First-principles data

SrIn in C2/m | WC | conventional cell volume 279.2 Å³ | number of atoms in the cell 8 | volume per atom 34.89 Å³